DFT results

compound & symmetry & case & lab value & method & remark & result \\
\hline
(V$_{x}$Cr$_{1-x}$)$_{2}$WO$_{6}$ (x = 0.25) & P4$_{2}$/mnm & random solid solution & - & r²SCAN+U & - & crystal density 6.76 g/cm^3; volume in excess of the Vegard's law prediction 0.0 % \\
Ba2AgCuAs2 & #187 & - & - & r2SCAN & - & crystal density 6.195 g/cm^3; mean distance to the closest neighbouring atom 2.879 Å; unit-cell parameter a 4.501 Å; c-axis lattice parameter 9.104 Å; mean distance d$_{avg}$ of the 12 nearest atoms from the Ba site 3.454 Å \\
ordered In$_{1.25}$Ga$_{0.75}$Te$_{5}$ & I$\bar{4}$ & - & - & r²SCAN+rVV10 & - & crystal density 5.94 g/cm^3; formation energy with respect to competing phases 5 meV per atom; cohesive energy E$_{c}$ 2.88 eV per atom \\
Ba$_{2}$ScSnO$_{6}$ & Fm$\bar{3}$m & - & - & r2SCAN & - & crystal density 6.17 g/cm^3 \\
amorphous germanium-arsenic-tellurium (33 at.% Ge, 17 at.% As and 50 at.% Te) & - & - & - & r²SCAN+rVV10 & a learned potential made the glass & mass per unit volume 5.289 g/cm^3; elastic modulus (E) 24.372 GPa; mean coordination 2.850; average nearest-neighbor bond length 2.631 Å; formation energy relative to the pure elements 0.066 eV per atom \\
BeCN$_{2}$ & Cmc2$_{1}$ & - & - & r2SCAN & - & crystal density 2.70 g/cm^3; formation energy with respect to competing phases -82 meV per atom; cohesive energy E$_{c}$ 5.84 eV per atom \\
monocalcium aluminate & Fd$\bar{3}$m & - & CaAl2O4 (P21/c): density = 2.98 g/cm³ & r2SCAN & - & crystal density 3.49 g/cm^3; formation energy with respect to competing phases 148 meV per atom; cohesive energy E$_{c}$ 6.13 eV per atom \\
CoGa$_{4}$Al & I4/mcm & - & - & r2SCAN & - & crystal density 6.58 g/cm^3; formation energy with respect to competing phases 36 meV per atom; cohesive energy E$_{c}$ 3.42 eV per atom; density of states at the Fermi level 0.38 per eV per atom \\
CsHo$_{2}$Te$_{3}$ & P$\bar{6}$m2 & - & - & r2SCAN & - & crystal density 6.57 g/cm^3; formation energy with respect to competing phases 14 meV per atom; density of states at the Fermi level 0.35 per eV per atom \\
BaCu2SnSe4 & Ama2 & - & density = 5.501 g/cm³ (orthorhombic, X-ray density) & r²SCAN+rVV10 & - & crystal density 5.55 g/cm^3; formation energy with respect to competing phases 4 meV per atom; cohesive energy E$_{c}$ 3.95 eV per atom \\
amorphous GeAs$_{2}$Se$_{2}$ & - & - & - & r²SCAN+rVV10 & a learned potential made the glass & volumetric mass density 4.51 g/cm^3 \\
PrPdSn & Pnma & - & - & r2SCAN & - & crystal density 8.48 g/cm^3; formation energy with respect to competing phases -43 meV per atom; density of states at the Fermi level 0.65 per eV per atom \\